When the F$\bar{4}$3m cadmium selenide (100)/P$\bar{4}$m2 AlInAs$_2$(001) [zincblende (100)] interface, fit 4 is calculated with r2SCAN+rVV10 (remark: not checked against measurements), the valence band offset (CdSe relative to AlInAs$_2$) is -0.44 eV and the conduction band offset (CdSe relative to AlInAs$_2$) is -0.66 eV.
When the Fm$\bar{3}$m sodium hydride (100)/Pna2$_1$ magnesium germanium nitride (100) interface is calculated with r2SCAN+rVV10 with HSE06 band edges, the valence band offset (NaH relative to MgGeN$_2$) is -1.08 eV and the conduction band offset (NaH relative to MgGeN$_2$) is -0.349 eV.
When P-3m1 Ge2As2Te5(0001) on Pnma SrY2O4(001) is calculated with r2SCAN+rVV10 with HSE06 band edges, the valence band offset (Ge$_2$As$_2$Te$_5$ relative to SrY$_2$O$_4$) is 2.03 eV and the conduction band offset (Ge$_2$As$_2$Te$_5$ relative to SrY$_2$O$_4$) is -2.82 eV.
We ran r2SCAN+rVV10 with HSE06 band edges on C2/m SrBi2O4(100) on I4/mmm Ba2ZrO4(001) and found that its valence band offset (SrBi$_2$O$_4$ relative to Ba$_2$ZrO$_4$) is -0.58 eV and its conduction band offset (SrBi$_2$O$_4$ relative to Ba$_2$ZrO$_4$) is -1.65 eV.
We ran r2SCAN+rVV10 with HSE06 band edges on I222 Ag2BaSnS4(001) on Pnma NdBO3(101) (remark: 4f levels left out) and found that its valence band offset (Ag$_2$BaSnS$_4$ relative to NdBO$_3$) is 2.76 eV and its conduction band offset (Ag$_2$BaSnS$_4$ relative to NdBO$_3$) is -2.34 eV.
When the Pnma tin monosulfide (100)/P4$_2$/mnm tin dioxide (110) interface is calculated with r2SCAN+rVV10 with HSE06 band edges (remark: this method missed its lab check), the valence band offset (SnS relative to SnO$_2$) is 2.62 eV and the conduction band offset (SnS relative to SnO$_2$) is 1.00 eV.
We ran r2SCAN+rVV10 with HSE06 band edges on Pnma GdScO3(100) on Fd-3m La2Zr2O7(110) (remark: 4f levels left out) and found that its valence band offset (GdScO$_3$ relative to La$_2$Zr$_2$O$_7$) is -0.39 eV and its conduction band offset (GdScO$_3$ relative to La$_2$Zr$_2$O$_7$) is 0.34 eV.
When the Pnma germanium monosulfide (100)/P2$_1$/c Ba$_3$As$_{14}$(001) interface is calculated with r2SCAN+rVV10 with HSE06 band edges, the valence band offset (GeS relative to Ba$_3$As$_{14}$) is 1.08 eV and the conduction band offset (GeS relative to Ba$_3$As$_{14}$) is 1.01 eV.
When the P6$_3$/mmc BaAgSb(10$\bar{1}$0)/I4$_1$/amd hafnium silicate (110) interface is calculated with r2SCAN+rVV10 with HSE06 band edges, the valence band offset (BaAgSb relative to HfSiO$_4$) is 6.12 eV and the conduction band offset (BaAgSb relative to HfSiO$_4$) is -0.819 eV.
When the P$\bar{3}$m1 platinum disulfide (0001)/Fm$\bar{3}$m hafnium oxide (111) interface, fit 2 is calculated with r2SCAN+rVV10 with HSE06 band edges, the valence band offset (PtS$_2$ relative to HfO$_2$) is 1.99 eV and the conduction band offset (PtS$_2$ relative to HfO$_2$) is -2.24 eV.
We ran r2SCAN+rVV10 with HSE06 band edges on the Fm$\bar{3}$m lithium fluoride (100)/I4/mcm silver tetrafluoroaurate (100) interface and found that its valence band offset (LiF relative to AgAuF$_4$) is -1.94 eV and its conduction band offset (LiF relative to AgAuF$_4$) is 7.61 eV.
We ran r2SCAN+rVV10 on I-42d ZnSnP2(100) on F-43m AlAs(100), fit 2 (remark: not checked against measurements) and found that its valence band offset (ZnSnP$_2$ relative to AlAs) is 0.26 eV and its conduction band offset (ZnSnP$_2$ relative to AlAs) is -0.13 eV.